Compound; Space group; Theory; Result
MgTaZn2; P4/mmm, No. 123; DFT-r2SCAN; "volume of the conventional unit cell 64.48 Å³; number of atoms in the cell 4"
Cd4Mg4Te7Se; P3m1, No. 156; DFT-PBEsol; "volume of the conventional unit cell 527.5 Å³; number of formula units Z 1; volume per atom 32.97 Å³"
Ag4SiGeTe6; Cm, No. 8; N12; "volume of the conventional unit cell 728.6 Å³; number of formula units Z 2"
Zr2P; Cmmm, No. 65; DFT-r2SCAN; "volume of the conventional unit cell (108 atoms) 2054 Å³; volume per atom 19.02 Å³"
MnPaI6; C2/m, No. 12; r²SCAN+U+rVV10; "volume of the conventional unit cell 643.4 Å³; number of atoms in the cell 16"
Sn2GeSi; C2/m, No. 12; DFT-PBE; "volume of the conventional unit cell 460.0 Å³; number of formula units Z 4"
MgCu2Sn; P63/mmc, No. 194; MACE-MPA-0 (machine-learned potential); "volume of the conventional unit cell 134.2 Å³; number of atoms in the cell 8"
LaAl47Si16; I4/mmm, No. 139; DFT-r2SCAN; "volume of the conventional unit cell 2017 Å³; number of atoms in the cell 128"